{"formula": "A-type lutetium sesquioxide", "sg": "P-3m1", "xc": "DFT-PBEsol", "highest zone-center phonon frequency of the computed cell [cm-1]": 614.7}
{"formula": "BaMn2As2O", "sg": "P4/mmm", "case": "neutral vacant Mn site, 24-atom simulation cell", "xc": "DFT-PBEsol", "average DOS within approximately ±0.4 eV of the Fermi level [states/eV per atom]": 0.494, "spin polarisation near the Fermi level [%]": -7.19, "net spin magnetisation per cell [μB]": 3.905, "largest on-site spin moment [μB]": 3.095}
{"formula": "SnV2S6", "sg": "C2/m", "case": "FM", "xc": "OFR2", "magnetic moment [Bohr magnetons per atom]": 0.22}
{"formula": "Ra2UF8", "sg": "C2/m", "xc": "r²SCAN+U", "width of the fully spin-polarized energy window below the VBM [eV]": 2.50, "opposite-spin conduction band edge above the CBM [eV]": 0.92}
{"formula": "K2LiAsS4", "sg": "Fddd", "xc": "r²SCAN+rVV10", "potassium electric field gradient (V_zz) [×10²¹ V/m²]": 2.10, "electric field gradient asymmetry η at the potassium nucleus": 0.61, "K quadrupolar coupling magnitude [MHz]": 3.06, "highest nuclear quadrupole resonance frequency of potassium [MHz]": 1.62, "lithium electric field gradient (V_zz) [×10²¹ V/m²]": 0.055, "electric field gradient asymmetry η at the lithium nucleus": 0.70}
{"formula": "Pd2Ag3Au4", "sg": "C2/m", "xc": "DFT (r2SCAN)", "remark": "metallic, and in good metals electrons carry most of the heat", "K/μ": 4.06, "longitudinal acoustic velocity [km/s]": 3.60, "transverse wave speed c_T [km/s]": 1.55, "mean sound velocity v_m [km/s]": 1.75, "Debye temp. [K]": 204, "κ_min [W/(m·K)]": 0.57}
{"formula": "ScMgGeAs", "sg": "Cmcm", "xc": "DFT (r2SCAN)", "atomic volume [Å3/atom]": 20.9}
{"formula": "CrAsSe4", "sg": "C2/m", "xc": "r²SCAN+rVV10", "bulk modulus [GPa]": 36}